Simulation summary

With MACE-MPA-0 (machine-learned potential), we obtain for the Ca-Ag compound CaAg (space group Cmcm) a volume of the unit cell (8 atoms) of 219.0 Å³.
With MS-B86bl, we obtain for Nb2ZrTaW4Si4 (space group Amm2) a cell volume of 371.3 Å³ and a number of formula units Z of 2.
With r2SCAN, we obtain for RuSbAs (space group Pmn21) a cell volume of 114.9 Å³, a number of atoms in the cell of 6 and a volume per atom of 19.15 Å³.
With r2SCAN, we obtain for titanium molybdenum carbide (Ti2Mo2C3) (space group R-3m) a unit cell volume (hexagonal axes) of 240.8 Å³ and a number of formula units Z of 3.
With HSE06+D3, we obtain for AgMgCdAlTe4 (space group I-4) a volume of the conventional unit cell (16 atoms) of 494.6 Å³.
Calculations on Ta2W5 (space group I4/mmm) with PBEsol yield a conventional cell volume of 226.5 Å³ and a number of atoms in the cell of 14.
Calculations on Al2Ga2N3P (space group Pm) with SevenNet-l3i5 (machine-learned potential) yield a unit cell volume (8 atoms) of 104.5 Å³.
Calculations on BaTiP2O8 (space group P-3m1) with LDA+U yield a cell volume V (Z = 1) of 162.1 Å³ and a volume per atom of 13.51 Å³.
Calculations on Ge2Se3 (space group R-3m) with HSE06+D3 yield a volume of the unit cell (hexagonal axes) of 312.9 Å³ and a number of atoms in the cell of 15.
With LDA, we obtain for PbHgS2 (space group P3m1) a unit cell volume (Z = 1) of 114.0 Å³.
Calculations on BaMgC2O6 (space group R-3) with r2SCAN+D4 yield a volume of the conventional unit cell (hexagonal axes) of 361.6 Å³, a number of formula units Z of 3 and a volume per atom of 12.05 Å³.
Calculations on NaAgCdPbO4 (space group I-4) with r2SCAN yield a volume of the unit cell (Z = 2) of 268.5 Å³.
Calculations on Nb2SiN (space group P4/mmm) with PET-MAD-S 1.6 (machine-learned potential) yield a unit cell volume (Z = 1) of 55.48 Å³.
Calculations on As2SSeI2 (space group Pmn2_1) with PBE+D3(BJ) yield a unit cell volume (12 atoms) of 326.0 Å³.
Calculations on Au2Ga2SSe3 (space group P3m1) with PBE+D3(BJ) yield a conventional cell volume (8 atoms) of 186.3 Å³.
Calculations on Mo2WSi3C6 (space group P3m1) with vdW-DF3-opt1 yield a unit cell volume (12 atoms) of 138.4 Å³.
Calculations on hafnium tin silicide (Hf6SnSi) (space group Pm-3) with LDA yield a volume of the conventional unit cell of 155.0 Å³ and a number of formula units Z of 1.
With PBEsol, we obtain for Al2PSb (space group Pmc2_1) a cell volume of 195.3 Å³, a number of atoms in the cell of 8 and a volume per atom of 24.41 Å³.
With HSE06, we obtain for CuZnAuSiTe4 (space group I-4) a volume of the conventional unit cell (Z = 2) of 450.4 Å³ and a volume per atom of 28.15 Å³.
With PET-OMat-S (machine-learned potential), we obtain for In4AlNSb4 (space group R3m) a volume of the conventional unit cell (hexagonal axes, 30 atoms) of 930.8 Å³.
Calculations on GeSi7 (space group R-3m) with HSE06 yield a cell volume (hexagonal axes, 48 atoms) of 980.6 Å³ and a volume per atom of 20.43 Å³.
With PET-OMAD-S (machine-learned potential), we obtain for BaSrCl2Br2 (space group P4mm) a unit-cell volume of 192.4 Å³, a number of atoms in the cell of 6 and a volume per atom of 32.07 Å³.
Calculations on lithium cadmium tin bromide (Li2CdSnBr6) (space group R3) with r2SCAN+rVV10 yield a unit cell volume (hexagonal axes) of 808.2 Å³ and a number of atoms in the cell of 30.
With MACE-MPA-0+D3(BJ) (machine-learned potential), we obtain for indium gallium telluride (In3GaTe4) (space group P3m1) a cell volume (8 atoms) of 270.2 Å³.
With r2SCAN, we obtain for the Cs-Ta-Ga-Bi compound CsTa13GaBi4 (space group Pmmm) a volume of the conventional unit cell of 448.4 Å³ and a number of formula units Z of 1.
With PBEsol, we obtain for magnesium vanadium chromium oxide (MgVCrO4) (space group Imma) a unit cell volume (Z = 4) of 287.1 Å³ and a volume per atom of 10.25 Å³.
Calculations on magnesium telluride (MgTe) (space group Pm-3n) with r2SCAN yield a volume of the unit cell of 502.7 Å³ and a number of atoms in the cell of 12.
Calculations on K2Ag2TiS4 (space group P1) with r2SCAN yield a unit-cell volume (Z = 2) of 455.8 Å³ and a volume per atom of 25.32 Å³.
Calculations on lithium silver dysprosium chloride (LiAg2DyCl6) (space group R3) with r2SCAN+rVV10 yield a unit-cell volume (hexagonal axes) of 698.1 Å³ and a number of atoms in the cell of 30.
Calculations on the Tm-Pd-Bi compound TmPd6Bi (space group Fm-3m) with r2SCAN yield a unit cell volume of 540.8 Å³ and a number of atoms in the cell of 32.
Calculations on the Hg-Bi compound HgBi2 (space group P-3m1) with r2SCAN+rVV10 yield a unit cell volume (Z = 1) of 96.57 Å³ and a volume per atom of 32.19 Å³.
Calculations on Sr3Fe2O4Cl2 (space group I4/mmm) with PBEsol yield a cell volume (Z = 2) of 341.0 Å³.